DFT results

compound  space group  theory  result
AgPtAuO2  P2/m  r2SCAN  cell volume V 80.35 Å³; number of atoms in the cell 5
pyrite-type MnTe2  -  PBE  cell volume V (Z = 4) 290.0 Å³
Al4SbAs3  P21  r²SCAN+D3(BJ)-ATM  cell volume 355.9 Å³; number of atoms in the cell 16
Zr2FeRuCo8  P-4m2  PBEsol  unit cell volume (12 atoms) 148.2 Å³
CaYAg2Ga4  Amm2  PET-OMat-S (machine-learned potential)  unit cell volume 322.7 Å³; number of atoms in the cell 16
Lu2In2S  R-3m  HISS  volume of the conventional unit cell (hexagonal axes) 370.4 Å³; number of formula units Z 3; volume per atom 24.69 Å³
Ag5In5Sn2(SO4)12  P2/m  HSE06  volume of the conventional unit cell (Z = 1) 1045 Å³; volume per atom 14.51 Å³
MgCd5Y3Ag3  Imm2  HSE06  cell volume (Z = 2) 527.9 Å³
ZnIn2SnO6  Ibca  r2SCAN  unit-cell volume (80 atoms) 992.0 Å³; volume per atom 12.40 Å³
MgSb4O8  P-1  MACE-MPA-0 (machine-learned potential)  cell volume (13 atoms) 194.8 Å³
C14 GdRu2  -  r²SCAN+D4  cell volume 213.2 Å³; number of formula units Z 4
GeSb2STe3  R3m  LDA  volume of the conventional unit cell (hexagonal axes) 569.7 Å³; number of formula units Z 3; volume per atom 27.13 Å³
RuSe2  P-3m1  optB88-vdW  unit cell volume 61.36 Å³; number of formula units Z 1
Ba3SrSn2S8  C2  r²SCAN+SOC  unit-cell volume 835.2 Å³; number of atoms in the cell 28
La2MgTl  Fm-3m  r2SCAN  unit cell volume 501.8 Å³; number of formula units Z 4
Nb8Au  I4/mmm  r2SCAN  unit cell volume 322.8 Å³; number of atoms in the cell 18
Co5Ir  P4/mmm  PBEsol  volume of the unit cell (6 atoms) 66.50 Å³
SrAlTcO6  F-43m  r2SCAN  volume of the conventional unit cell (36 atoms) 425.2 Å³
alpha-Zr2N2S  -  r2SCAN  unit-cell volume 73.00 Å³; number of formula units Z 1
Pb2HfZrO6  P4/mmm  SevenNet-0 (machine-learned potential)  conventional cell volume 146.3 Å³; number of formula units Z 1; volume per atom 14.63 Å³
Rb3Tl2AgO2S  P-4m2  r2SCAN  unit-cell volume 271.9 Å³; number of formula units Z 1
AlPd3  Pm-3m  HSE06  cell volume V (4 atoms) 58.20 Å³
BaSc2SnO6  P4/mmm  PBEsol  volume of the unit cell 134.9 Å³; number of atoms in the cell 10
SbB3P2As2  P3m1  LDA  cell volume (8 atoms) 120.9 Å³
η-AuSn4  Ccce  vdW-DF  cell volume V 577.2 Å³; number of atoms in the cell 20; volume per atom 28.86 Å³
Ca3LaGe8  P-4m2  r2SCAN  conventional cell volume 284.2 Å³; number of formula units Z 1
Bi3SbS6  R3m  HSE06+D3  cell volume V (hexagonal axes, Z = 3) 732.9 Å³
In2AsSb  P-4m2  PET-MAD-S 1.6 (machine-learned potential)  volume of the unit cell 101.1 Å³; number of formula units Z 1
HfTaVSi6  P2  HSE06  volume of the conventional unit cell 128.5 Å³; number of formula units Z 1
CrMo5N6  P-3m1  PET-OMat-S (machine-learned potential)  cell volume (12 atoms) 117.6 Å³; volume per atom 9.797 Å³
Co2AgS4  Fd-3m  PBEsol  unit cell volume 881.9 Å³; number of formula units Z 8
NdAlBi2  P21/c  r²SCAN+rVV10  conventional cell volume 460.0 Å³; number of atoms in the cell 16; volume per atom 28.75 Å³